Computed values

compound  space group  method  maximum phonon wavenumber [cm^-1]  first moment of the normalized phonon density of states [cm^-1]  TD derived from the average phonon frequency [K]  widest phononic band gap [cm^-1]  ZPE [meV/atom]  cV(298 K) [kJ/(kg K)]
Sr2PdH4  No. 62  r²SCAN  1483  497  953  628  92.4  0.409